Within r²SCAN, NdNi₂As₂ (P4/nmm) is found to have an E_above_hull of 0.0 meV atom⁻¹, a total density of states (TDOS) at E_F of 0.34 per eV per atom, a γ_bare of 4.00 mJ/(mol K²) and a ρ of 8.27 g cm⁻³. Within r²SCAN, Ca₂CrH₆ (Fm3̄m) is found to have an E_above_hull of 8 meV atom⁻¹, a cohesive energy of the solid of 2.88 eV per atom, a total density of states (TDOS) at E_F of 0.24 per eV per atom, a γ_bare of 5.13 mJ/(mol K²) and a ρ of 2.47 g cm⁻³. Within r²SCAN, MgPd₅Ag₄ (P4/mmm) is found to have an E_above_hull of 35 meV atom⁻¹, a cohesive energy of the solid of 3.57 eV per atom, a total density of states (TDOS) at E_F of 0.21 per eV per atom, a γ_bare of 4.9 mJ/(mol K²) and a ρ of 10.26 g cm⁻³. Sr4PtZn3 (Pmm2) was studied in r²SCAN, where its E_above_hull equals 1 meV atom⁻¹, its cohesive energy of the solid equals 2.58 eV per atom, its total density of states (TDOS) at E_F equals 0.67 per eV per atom, its γ_bare equals 12.64 mJ/(mol K²), its ρ equals 5.15 g cm⁻³ and its ΔH_f (incl. SOC) equals -0.406 eV per atom. Within r²SCAN, MgPd2Te (P4/mmm) is found to have an E_above_hull of 148 meV atom⁻¹, a cohesive energy of the solid of 3.54 eV per atom, a total density of states (TDOS) at E_F of 0.30 per eV per atom, a γ_bare of 2.88 mJ/(mol K²), a ρ of 8.59 g cm⁻³ and a ΔH_f (incl. SOC) of -0.483 eV per atom. Within r²SCAN, La₂RuIrIn₄ (Amm2) is found to have an E_above_hull of 0.0 meV atom⁻¹, a cohesive energy of the solid of 4.47 eV per atom, a total density of states (TDOS) at E_F of 0.38 per eV per atom, a γ_bare of 7.12 mJ/(mol K²), a ρ of 9.18 g cm⁻³ and a ΔH_f (incl. SOC) of -0.608 eV per atom. Within r²SCAN, BaMgAg₂Au₄ (R3̄m) is found to have an E_above_hull of 112 meV atom⁻¹, a cohesive energy of the solid of 3.27 eV per atom, a total density of states (TDOS) at E_F of 0.42 per eV per atom, a γ_bare of 8.00 mJ/(mol K²), a ρ of 10.95 g cm⁻³ and a ΔH_f (incl. SOC) of -0.366 eV per atom. Hf₂Se₃ (P2₁/m) was studied in r²SCAN, where its E_above_hull equals 36 meV atom⁻¹, its cohesive energy of the solid equals 5.49 eV per atom, its total density of states (TDOS) at E_F equals 0.11 per eV per atom, its γ_bare equals 1.35 mJ/(mol K²), its ρ equals 8.49 g cm⁻³ and its ΔH_f (incl. SOC) equals -1.426 eV per atom.